Simulation summary

Compound & Symmetry & Method & Volume of the conventional unit cell [Å³] & Number of atoms in the cell & Volume per atom [Å³] \\
\hline
Ni5Li4Ga & P4/m & r²SCAN & 109.2 & 10 & 10.92 \\